According to DFT (LDA), Al3 Mo2 [I4/mmm, #139] has a unit-cell volume of 147.7 Å³ and a number of formula units Z of 2.